{"compound": "MnP₄O₁₁", "space_group": "P2₁/c", "system": "T = 300 K", "method": "r2SCAN+U", "cubic force at classical thermal amplitudes (% of harmonic)": 13}